Calculated properties

Compound  Space group  Theory  Remark  CBM effective mass [mₑ]
CsHgBiF₆  P312  HISS  doubtful  5.11
SnAs₂Se₄  R-3m  r2SCAN+rVV10  -  0.19
CH₂O₂·HF  Pnma  r2SCAN+rVV10  -  6.70
C10H8N2O4S  P-1  r2SCAN+rVV10  -  9.10
BeZnSi₂SbP₃  P1  PBEsol  -  0.31
C₆H₁₄O₅  C2  mBEEF  -  2.36
RbK₂AsO₄  I-42m  r²SCAN  -  0.46
Tl₂Ag₅F₁₂  P-1  r²SCAN  -  0.60